Calculations on the (101) surface of CaBi2O6 (P42/mnm) (ending in half a plane of O over half a plane of Ca, half a plane of O and BiO) with r²SCAN yield a surface energy of 1.03 J/m². With HSE06, we obtain for K2NaO3N (I4cm) a calculated band gap of 1.85 eV. With PET-OMat-S (machine-learned potential), we obtain for LiAlS2 (R-3m) a volume of 19.7 Å³ per atom. With HSE06 + SOC, we obtain for conduction-band electrons in lithium hexafluoroniobate (R-3) (remark: The electrons are so heavy that they may hop rather than move in bands, which the calculation assumes) a Seebeck coefficient at 300 K (doping 1e+18 per cm³) of -860 μV/K, a Seebeck coefficient at 300 K (doping 1e+19 per cm³) of -662 μV/K, a Seebeck coefficient at 300 K (doping 1e+20 per cm³) of -463 μV/K and a Seebeck coefficient at 300 K (doping 1e+21 per cm³) of -265 μV/K.